Calculated properties

CdZn₃Se₄ (P4̄m2, No. 115), antisite cadmium on the zinc sublattice, 2f position, fractional coordinates 0.5, 0.5, 0.26, optimal growth conditions for forming this defect | r2SCAN+rVV10 with HSE06 band edges | formation energy (charge 0, Fermi level at VBM): 0.08 eV
Mg4SeTe3 (I-42m), +0.8% biaxial strain in the (001) plane | LDA | computed E_g (direct): 2.166 eV
Ti₂Cu₃ (I4/mmm, No. 139), (101) surface plane, a half-occupied layer of Cu termination above Cu and Ti | r2SCAN | E_surf: 2.17 J/m2
Sr₃RuN₃ (P6₃/m, No. 176) | r2SCAN | Ru 4d orbital occupancy per atom: 6.3 | Ru 4d-band center vs. E_F (occupied states): -4.46 eV | N 2p orbital occupancy per atom: 4.4 | N 2p-band center vs. E_F (occupied states): -3.94 eV
Sc₃Te₂ (Pnma, No. 62) | r2SCAN | mean atomic volume: 23.9 Å3/atom
Hf₂Se₃Te (P2/m, No. 10), neutral antisite tellurium on the selenium sublattice (site 3 of 3), supercell size: 24 atoms | HSE06+D3(BJ) | computed highest occupied to lowest unoccupied eigenvalue gap: 0.054 eV
Al₃BP₄ (R3m, No. 160) | revTPSS | m_h* (harmonic average over directions): 0.345 m_0
CrAu₆Al₂ (Fmmm, No. 69) | r2SCAN | N(E_F): 0.25 per eV per atom
Ca2NpO5 (C2/c) | r2SCAN | energy above the ground-state hull: 13 meV/atom | crystal binding energy relative to isolated atoms: 6.13 eV/atom | theoretical density: 5.49 g/cm^3 | SOC-corrected formation energy: -3.325 eV/atom
CaLaIrGe2 (C2/m) | r2SCAN | ε″ (interband, 0.5 eV): 47 | ε″ (interband, 0.75 eV): 31 | ε″ (interband, 1 eV): 22 | ε″ (interband, 1.25 eV): 19 | ε″ (interband, 1.5 eV): 17 | ε″ (interband, 2 eV): 12
Hf₂SnAs₃ (P4̄m2, No. 115), with the lattice vectors of Hf₂GeAs₃ | N12-SX | computed electronic band gap: 0.00 eV
ScHfIr4Si2 (Amm2) | r2SCAN | N(E_F): 0.54 per eV per atom
Co3Ir2 (C2/m) | r2SCAN | site-projected magnetic moment of Ir: 0.59 μ_B
Bi2NbO5F (Pca21) | r2SCAN | O 2p orbital occupancy per atom: 4.9 | band center ε_2p − E_VBM of occupied O states: -2.59 eV | F 2p orbital occupancy per atom: 5.6 | band center ε_2p − E_VBM of occupied F states: -4.10 eV
PtPbS₂Se (C2/m, No. 12) | r2SCAN+rVV10 | formation energy per atom: -0.26 eV/atom
VMnSi (P-62m) | r2SCAN | Curie–Weiss temperature: -1060 K
hexagonal YCu₅ (112̄1) with a tetragonal WSi₂ (101) overlayer | r2SCAN+rVV10 | separation work: 3.21 J/m2 | shortest distance across the interface: 2.27 Å | contact potential: 1.12 eV
Hg2SnSiP4 (I-4), at 300 K | r2SCAN | κ_lat (a axis): 2.2 W m-1 K-1 | LTC along the b-axis: 2.2 W m-1 K-1 | lattice thermal conductivity along [001]: 1.7 W m-1 K-1
LaScCu2Ga2 (P-3m1), at 3 GPa | PET-OMAD-S (machine-learned potential) | lowest zone-center optical phonon frequency (negative if imaginary): 77.00 cm-1
SrPdSn (P2₁/c, No. 14) | r2SCAN | plasma frequency: 2.53 eV | square root of the mean-square Fermi velocity: 5.15 ×10⁵ m/s | product of resistivity and mean free path: 42.5 ×10⁻¹⁶ Ω m² | ħω_p,min: 1.81 eV | largest principal value of ω_p: 3.18 eV | ρλ product along the best axis: 29.8 ×10⁻¹⁶ Ω m²
thorium diarsenide (ThAs₂) (Pnma, No. 62) | HSE06 + spin-orbit coupling | intrinsic Seebeck coefficient along the c axis at 300 K: 21 uV/K | intrinsic Seebeck coefficient along the c axis at 600 K: 42 uV/K | intrinsic Seebeck coefficient along the c axis at 900 K: 54 uV/K
magnesium thioaluminate (MgAl₂S₄) (R3̄m, No. 166), scandium-for-magnesium substitution, optimal growth conditions for forming the defect | r2SCAN+rVV10 with HSE06 band edges | formation energy (charge +1, Fermi level at VBM): -2.05 eV
β-FeB (Pnma), at 600 K | r2SCAN (remark: metallic, and in good metals electrons carry most of the heat; the lattice part leaves out scattering by electrons, so may be too high) | κ_lat (a axis): 12 W m-1 K-1 | LTC along the b-axis: 20 W m-1 K-1 | lattice thermal conductivity along [001]: 15 W m-1 K-1
CuIn5Se8 (P-42m) | r2SCAN+rVV10 shifted to the HSE06 gap | n_∞: 2.74 | optical permittivity ε_opt: 7.51 | n(589 nm): 2.97 | long-wavelength birefringence: 0.080 | birefringence Δn at 589 nm: 0.178 | energy at which direct absorption first reaches 1 per micrometre: 1.16 eV